First-principles data

formula, symmetry, method, result
ordered Ta0.5Nb0.5CoGe, P-4m2, SevenNet-0 (machine-learned potential), unit-cell volume 95.58 Å³; number of atoms in the cell 6
Bi2Te3 (bismuth telluride), P2_1/m, r2SCAN+D4, unit cell volume 365.5 Å³; number of atoms in the cell 10; volume per atom 36.55 Å³
BaHfV2O8, C2/m, DFT (r2SCAN), cell volume 392.4 Å³; number of atoms in the cell 24
LaPdAs, P6_3/mmc, DFT (r2SCAN), cell volume V 134.6 Å³; number of atoms in the cell 6